First-principles data

## Sr4Ba3O7 (011) surface (Immm, orthorhombic), terminated by a half-occupied layer of O over Sr, O, Sr, O and Ba
DFT (r2SCAN) results
surface energy σ: 0.7 J/m²

## antiperovskite MgCo3C (Pm-3m, cubic)
OFR2 results
magnetic moment: 0.2 Bohr magnetons per atom

## IrV12Si3 (Pmmm, orthorhombic)
DFT (r2SCAN) results
average Bader charge of V: 0.57 e
average Bader charge of Ir: -2.39 e
average Bader charge of Si: -1.47 e

## RhSi2O13P3 (P321, trigonal)
DFT (r2SCAN) results
electronic part of the relative permittivity (ε_el): 2.72
ionic dielectric constant ε_ion: 2.12
optical refractive index: 1.65
double refraction: 0.041
electronic zero-frequency reflectivity R(0): 0.060
electronic polarisability: 21.7 Å³ per formula unit

## GaPd2Y, (100) film, about 7 Å thick, with Si for the outermost Ga
BEEF-vdW results
remark: doubtful: the average over energy may be far from the value at the Fermi level itself, and can even change the other way
N(E) within ~0.2 eV of E_F: 0.714 states/eV per atom

## Bi2BaO4 (R-3m, rhombohedral), holes
HSE06+SOC results
S (300 K, doping 1e+18 cm⁻³): 600 uV/K
S (300 K, doping 1e+19 cm⁻³): 402 uV/K
S (300 K, doping 1e+20 cm⁻³): 205 uV/K
S (300 K, doping 1e+21 cm⁻³): 60 uV/K

## Th3Y (C2/m, monoclinic)
r²SCAN+rVV10 results
magnetic moment: 0.0 Bohr magnetons per atom

## MnAg2RbCl6 (P-1, triclinic)
r²SCAN+U+rVV10 results
electron occupation of the 3p subshell per chlorine atom: 5.6
DOS-weighted average of E − E_VBM over occupied Cl 3p states: -2.70 eV